Simulation summary

formula & symmetry & case & theory & remark & result \\
\hline
orthorhombic TcClF3 & Cmmm, orthorhombic & - & r2SCAN+rVV10 & - & mean Bader basin volume (Tc) 10.8 Å³; mean Bader basin volume (Cl) 22.5 Å³; mean Bader basin volume (F) 15.3 Å³ \\
TaNb12In3 & Pmmm & - & r2SCAN meta-GGA & - & nearest neighbours (Nb–Nb) 2.55 Å; nearest neighbours (Ta–Nb) 2.91 Å; nearest neighbours (Nb–In) 2.96 Å \\
rhombohedral BaCuF6 & R-3m, rhombohedral & - & r2SCAN meta-GGA & - & mean Bader charge (Ba) 1.80 e; mean Bader charge (Cu) 1.81 e; mean Bader charge (F) -0.60 e \\
stillwellite-type LaGeBO5 & P31, trigonal & - & r2SCAN+U ΔSCF, scaled to measurement & - & estimated energy of Ce³⁺'s lowest 4f-5d absorption 4.34 eV \\
tetragonal ScRuCo2C & P4/mmm, tetragonal & -1% biaxial strain in the (001) plane & PET-OMat-S (machine-learned potential) & - & lowest optical phonon at the zone centre (negative if imaginary) 140.2 cm⁻¹ \\
orthorhombic SrCu6Ga6 & Immm, orthorhombic & - & r2SCAN meta-GGA & - & electrons per atom (filled shells, Cu 3d) 9.7; band centre from the Fermi level (filled shells, Cu 3d) -3.43 eV; electrons per atom (filled shells, Ga 4s) 1.2; band centre from the Fermi level (filled shells, Ga 4s) -6.35 eV; electrons per atom (filled shells, Ga 4p) 2.4; band centre from the Fermi level (filled shells, Ga 4p) -3.67 eV \\
monoclinic Cu2HfSe2Te & C2/m, monoclinic & - & r2SCAN+rVV10 & doubtful: it includes the strain energy of another functional's geometry & energy of formation -0.74 eV per atom \\
trigonal LaScMoO6 & P312, trigonal & mobile electrons & HSE06 with spin–orbit coupling & - & Seebeck coefficient at 300 K (doping 1e+18 per cm³) -639 μV/K; Seebeck coefficient at 300 K (doping 1e+19 per cm³) -442 μV/K; Seebeck coefficient at 300 K (doping 1e+20 per cm³) -252 μV/K; Seebeck coefficient at 300 K (doping 1e+21 per cm³) -108 μV/K \\
ZrSn4Se10 & P-3m1 & neutral Sn vacancy (site 2 of 2), 45-atom cell & TASK & doubtful: the cell's symmetry or starting geometry may have kept it from a lower structure & net spin moment of the cell 0.222 μB; largest spin moment on one atom 0.058 μB \\
monoclinic Cs7Co4Se8 & C2/c, monoclinic & - & HSE06 hybrid DFT & - & theoretical band gap 1.23 eV \\
TbTc2 & P63/mmc & - & r2SCAN meta-GGA & - & plasma frequency 3.79 eV; rms Fermi velocity 2.90 ×10⁵ m/s; resistivity times mean free path 11.9 ×10⁻¹⁶ Ω m²; lowest plasma frequency 3.41 eV; highest plasma frequency 3.97 eV; resistivity times mean free path along best axis 11.0 ×10⁻¹⁶ Ω m² \\
triclinic C14H9ClN2O2S & P-1, triclinic & - & r2SCAN+rVV10 shifted to the HSE06 gap & - & refractive index at 589 nm (at 20° from b) 1.59; refractive index at 589 nm (at 29° from a) 2.10; refractive index at 589 nm (at 27° from c) 2.48 \\
Ta2Ru5Si & Pbam & - & r2SCAN meta-GGA & - & elastic constant (C11) 496 GPa; elastic constant (C12) 155 GPa; elastic constant (C13) 210 GPa; elastic constant (C22) 492 GPa; elastic constant (C23) 248 GPa; elastic constant (C33) 384 GPa \\
C3HF6KO4S2 & C2/c & - & HSE06 hybrid DFT & - & theoretical band gap 6.58 eV \\
orthorhombic ZrRh & Pnma, orthorhombic & Al as a dilute alloying solute & r2SCAN meta-GGA & it replaces Zr; with a chemical potential of -0.84 eV for the replaced atom & heat of solution from its element -0.42 eV \\
monoclinic Sm2SiO4Te & - & - & r2SCAN meta-GGA & - & energy of formation -3.17 eV per atom \\
cubic Li3AlN2 & Ia-3, cubic & native nitrogen interstitial & r2SCAN with HSE06 band edges & - & emission width at 300 K (electron capture at charge 0) 0.61 eV \\
orthorhombic Hf3AgAu2Zn6 & Immm, orthorhombic & - & r2SCAN meta-GGA & - & density of states within about 0.4 eV of the Fermi level 0.385 states/eV per atom; shear modulus (Hill average) 36.21 GPa; Young's modulus (Hill average) 99.32 GPa; highest zone-centre vibration of the computed cell 211.3 cm⁻¹; energy of mixing from HfAgZn2 and HfAuZn2 in the Fm-3m structure -3.238 meV/atom; Poisson's ratio (Hill average) 0.371 \\
monoclinic CaP4 & P21/c, monoclinic & - & r2SCAN with spin–orbit coupling & - & valence spin splitting 0.00 meV; valence spin splitting coefficient α 0.00 eV Å; conduction spin splitting 0.00 meV; conduction spin splitting coefficient α 0.00 eV Å \\
tetragonal Ba2AlNbO6 & P4/mmm, tetragonal & - & SCAN+rVV10 & - & volume 12.7 Å³ per atom \\
orthorhombic ordered Ge0.75Si0.25O2(221) surface & Cmmm, orthorhombic & - & r2SCAN meta-GGA & - & surface energy 1.39 J/m² \\
tetragonal VIr2Zn(110) surface & P4/mmm, tetragonal & 9.9 Å film & HSE06 hybrid DFT & doubtful: it includes the strain energy of another functional's geometry & surface energy 2.57 J/m² \\
cubic EuPtGe & P213, cubic & - & r2SCAN meta-GGA & - & sizes of spin moments (with spin-orbit coupling, Eu) 6.77 μB; net spin moment (with spin-orbit coupling) 6.92 μB per formula unit \\
V3Co2Pt & P4/mmm & - & MACE-MPA-0 (machine-learned potential) & without LO-TO splitting & top optical phonon 229 cm⁻¹ \\
trirutile-type NiTa2O6 & - & - & HSE12 & - & net moment 0.22 μB per atom \\
monoclinic La2MnHfO6 & P21/c, monoclinic & temperature: 300 & r2SCAN+U & without scattering by spins & lattice thermal conductivity in its best direction at 300 K by the Boltzmann equation in r2SCAN+U 3.19 W/(m K); mean lattice thermal conductivity with one isotope of each element at 300 K by the Boltzmann equation in r2SCAN+U 2.89 W/(m K); lattice thermal conductivity along a at 300 K by the Boltzmann equation in r2SCAN+U 3.15 W/(m K); lattice thermal conductivity along b at 300 K by the Boltzmann equation in r2SCAN+U 2.70 W/(m K); lattice thermal conductivity along c at 300 K by the Boltzmann equation in r2SCAN+U 2.82 W/(m K) \\
tetragonal LaAu2GaSn(100) surface & P4/nmm, tetragonal & 6.8 Å film & HISS+SOC & - & density of states within about 0.2 eV of the Fermi level 0.500 states/eV per atom \\
monoclinic HfMoSn2S8 & C2/m, monoclinic & at 1 GPa & DFT (PBEsol) & - & volume 21.7 Å³ per atom \\
monoclinic Ba2RhPd & P21/m, monoclinic & - & r2SCAN meta-GGA & - & reflectance (450 nm) 47 %; reflectance (550 nm) 45 %; reflectance (633 nm) 46 %; reflectance (650 nm) 47 % \\
monoclinic Sr2MnBr6 & P21/c, monoclinic & - & r2SCAN+U+rVV10 & - & energy above hull 0.0 meV/atom; density 4.44 g/cm³ \\
rhombohedral Rb3Sc3PaS8 & R-3m, rhombohedral & - & r2SCAN+rVV10 & - & volume 26.2 Å³ per atom \\
tetragonal Ni2RhPt3 & P4/mmm, tetragonal & - & r2SCAN meta-GGA & - & permittivity at 633 nm (ε1) -18; permittivity at 633 nm (ε2) 24 \\